DFT results

Ba2SmMoO6 [P-1] by r2SCAN+U => S_vib at 50 K 28 J/(mol K), S_vib at 100 K 88 J/(mol K), S_vib at 200 K 192 J/(mol K), S_vib at 298 K 270 J/(mol K), S_vib at 600 K 428 J/(mol K), S_vib at 1000 K 552 J/(mol K)
TiCr₂Te₄ [C2/m, monoclinic] by r2SCAN+rVV10 => S_vib at 50 K 31.5 J/(mol K), S_vib at 100 K 96.6 J/(mol K), S_vib at 200 K 195.3 J/(mol K), S_vib at 298 K 260.4 J/(mol K), S_vib at 600 K 379.4 J/(mol K), S_vib at 1000 K 468.3 J/(mol K)
AlSiCN [P3m1] by DFT-r2SCAN => S_vib at 50 K 0.4 J/(mol K), S_vib at 100 K 3.6 J/(mol K), S_vib at 200 K 18.0 J/(mol K), S_vib at 298 K 36.4 J/(mol K), S_vib at 600 K 86.8 J/(mol K), S_vib at 1000 K 132.8 J/(mol K)
CrBa₂N₃ [P-1, triclinic] by DFT-r2SCAN => S_vib at 50 K 18.6 J/(mol K), S_vib at 100 K 53.4 J/(mol K), S_vib at 200 K 111.0 J/(mol K), S_vib at 298 K 154.8 J/(mol K), S_vib at 600 K 246.0 J/(mol K), S_vib at 1000 K 319.2 J/(mol K)
Ca₂As [I4/mmm, tetragonal] by r2SCAN+rVV10 => S_vib at 50 K 11.1 J/(mol K), S_vib at 100 K 38.1 J/(mol K), S_vib at 200 K 80.7 J/(mol K), S_vib at 298 K 108.6 J/(mol K), S_vib at 600 K 159.6 J/(mol K), S_vib at 1000 K 197.4 J/(mol K)
SnMgCu₂Te₄ [I-42m, tetragonal] by r2SCAN+rVV10 => S_vib at 50 K 59.2 J/(mol K), S_vib at 100 K 140.0 J/(mol K), S_vib at 200 K 256.0 J/(mol K), S_vib at 298 K 331.2 J/(mol K), S_vib at 600 K 468.0 J/(mol K), S_vib at 1000 K 568.8 J/(mol K)
post-perovskite RhCaO₃ by DFT-r2SCAN => S_vib at 50 K 3.0 J/(mol K), S_vib at 100 K 16.0 J/(mol K), S_vib at 200 K 53.0 J/(mol K), S_vib at 298 K 87.0 J/(mol K), S_vib at 600 K 163.0 J/(mol K), S_vib at 1000 K 223.5 J/(mol K)
Ba3FeRu2O9 [P63/mmc] by r2SCAN+U => S_vib at 50 K 27 J/(mol K), S_vib at 100 K 96 J/(mol K), S_vib at 200 K 234 J/(mol K), S_vib at 298 K 346 J/(mol K), S_vib at 600 K 582 J/(mol K), S_vib at 1000 K 766 J/(mol K)
BiPtSc [F-43m, cubic] by DFT-r2SCAN => S_vib at 50 K 15.6 J/(mol K), S_vib at 100 K 44.4 J/(mol K), S_vib at 200 K 87.6 J/(mol K), S_vib at 298 K 115.5 J/(mol K), S_vib at 600 K 166.8 J/(mol K), S_vib at 1000 K 204.6 J/(mol K)
strontium fluorapatite (Sr₅P₃O₁₂F) by DFT-r2SCAN => S_vib at 50 K 38 J/(mol K), S_vib at 100 K 132 J/(mol K), S_vib at 200 K 309 J/(mol K), S_vib at 298 K 445 J/(mol K), S_vib at 600 K 743 J/(mol K), S_vib at 1000 K 991 J/(mol K)
MgIr3Si7 [R-3c] by DFT-r2SCAN => S_vib at 50 K 15 J/(mol K), S_vib at 100 K 68 J/(mol K), S_vib at 200 K 182 J/(mol K), S_vib at 298 K 271 J/(mol K), S_vib at 600 K 449 J/(mol K), S_vib at 1000 K 586 J/(mol K)
HoAsS [Pnma, orthorhombic] by DFT-r2SCAN => S_vib at 50 K 9.3 J/(mol K), S_vib at 100 K 32.4 J/(mol K), S_vib at 200 K 72.0 J/(mol K), S_vib at 298 K 99.0 J/(mol K), S_vib at 600 K 149.4 J/(mol K), S_vib at 1000 K 187.2 J/(mol K)
Ni3P-type Ta₃Ge by DFT-r2SCAN => S_vib at 50 K 15.6 J/(mol K), S_vib at 100 K 50.8 J/(mol K), S_vib at 200 K 106.4 J/(mol K), S_vib at 298 K 143.2 J/(mol K), S_vib at 600 K 211.2 J/(mol K), S_vib at 1000 K 261.6 J/(mol K)
RuFeO₄ [I4₁md, tetragonal] by r2SCAN+U => S_vib at 50 K 3.6 J/(mol K), S_vib at 100 K 19.2 J/(mol K), S_vib at 200 K 61.2 J/(mol K), S_vib at 298 K 100.8 J/(mol K), S_vib at 600 K 189.6 J/(mol K), S_vib at 1000 K 262.2 J/(mol K)
CoN₂F₂ [P-3m1, trigonal] by r2SCAN+rVV10 => S_vib at 50 K 17.0 J/(mol K), S_vib at 100 K 48.5 J/(mol K), S_vib at 200 K 103.0 J/(mol K), S_vib at 298 K 142.5 J/(mol K), S_vib at 600 K 219.5 J/(mol K), S_vib at 1000 K 278.5 J/(mol K)
RbCuGaF6 [C2] by DFT-r2SCAN => S_vib at 50 K 32.4 J/(mol K), S_vib at 100 K 84.6 J/(mol K), S_vib at 200 K 178.2 J/(mol K), S_vib at 298 K 249.3 J/(mol K), S_vib at 600 K 393.3 J/(mol K), S_vib at 1000 K 504.9 J/(mol K)
C₁₄H₁₀Li₂O₆ [P2₁/c, monoclinic] by r2SCAN+rVV10 => S_vib at 50 K 29 J/(mol K), S_vib at 100 K 86 J/(mol K), S_vib at 200 K 205 J/(mol K), S_vib at 298 K 317 J/(mol K), S_vib at 600 K 618 J/(mol K), S_vib at 1000 K 918 J/(mol K)
Ni₂AgTeO₆ [P1, triclinic] by r2SCAN+U => S_vib at 50 K 12 J/(mol K), S_vib at 100 K 47 J/(mol K), S_vib at 200 K 127 J/(mol K), S_vib at 298 K 198 J/(mol K), S_vib at 600 K 349 J/(mol K), S_vib at 1000 K 471 J/(mol K)
YOF [Pbca] by DFT-r2SCAN => S_vib at 50 K 2.7 J/(mol K), S_vib at 100 K 13.5 J/(mol K), S_vib at 200 K 40.2 J/(mol K), S_vib at 298 K 63.0 J/(mol K), S_vib at 600 K 110.1 J/(mol K), S_vib at 1000 K 147.0 J/(mol K)
CrCaF₅ [C2/c, monoclinic] by r2SCAN+U => S_vib at 50 K 12.6 J/(mol K), S_vib at 100 K 44.8 J/(mol K), S_vib at 200 K 111.3 J/(mol K), S_vib at 298 K 164.5 J/(mol K), S_vib at 600 K 273.7 J/(mol K), S_vib at 1000 K 360.5 J/(mol K)
Sc₂Te₃ [C2/m, monoclinic] by r2SCAN+rVV10 => S_vib at 50 K 28.0 J/(mol K), S_vib at 100 K 78.0 J/(mol K), S_vib at 200 K 150.0 J/(mol K), S_vib at 298 K 197.0 J/(mol K), S_vib at 600 K 282.5 J/(mol K), S_vib at 1000 K 345.5 J/(mol K)
Ca₃AsP [P2₁/c, monoclinic] by r2SCAN+rVV10 => S_vib at 50 K 13.5 J/(mol K), S_vib at 100 K 50.5 J/(mol K), S_vib at 200 K 116.0 J/(mol K), S_vib at 298 K 161.0 J/(mol K), S_vib at 600 K 245.5 J/(mol K), S_vib at 1000 K 308.5 J/(mol K)
NbCrS₅ [P2₁/m, monoclinic] by r2SCAN+rVV10 => S_vib at 50 K 10.5 J/(mol K), S_vib at 100 K 42.0 J/(mol K), S_vib at 200 K 113.4 J/(mol K), S_vib at 298 K 170.8 J/(mol K), S_vib at 600 K 284.2 J/(mol K), S_vib at 1000 K 371.0 J/(mol K)
rocksalt CaSe [Fm-3m, cubic] by r2SCAN+rVV10 => S_vib at 50 K 6.0 J/(mol K), S_vib at 100 K 22.6 J/(mol K), S_vib at 200 K 50.2 J/(mol K), S_vib at 298 K 68.6 J/(mol K), S_vib at 600 K 102.6 J/(mol K), S_vib at 1000 K 127.8 J/(mol K); vs lab value: standard entropy = 67 J/(mol K) (single crystal, 298 K)